Simulation summary

- Lu3Sc3Se4S4 in P-1: DFT (r2SCAN) mean distance from Lu to its 6 nearest neighbours 2.707 Å